First-principles data

* Rb2KAg3Sb2 (R-3m, No. 166), +2% biaxial strain in the (10-10) plane, other dimensions held: r2SCAN (remark: doubtful) directional harmonic mean hole mass ⟨1/m_h*⟩⁻¹ 0.739 m_e
* Sr4AsBiO (I4mm, No. 107): r2SCAN+D3(BJ)-ATM (remark: doubtful) directional harmonic mean hole mass ⟨1/m_h*⟩⁻¹ 0.330 m_e
* MgHg2BeZn2S6 (Cm): PBEsol directional harmonic mean hole mass ⟨1/m_h*⟩⁻¹ 0.418 m_e, VRH shear modulus G 25.63 GPa, isotropic Young's modulus in the Voigt–Reuss–Hill (VRH) scheme 68.40 GPa, Γ-point frequency of the computational cell's topmost phonon branch 536.1 1/cm, ΔE_mix vs. Cm MgHg2Zn3S6 and Cm MgHg2Be3S6 9.824 meV per atom, Hill-averaged Poisson ratio 0.334
* Sr5N2Se2 (C2/m): LDA directional harmonic mean hole mass ⟨1/m_h*⟩⁻¹ 1.609 m_e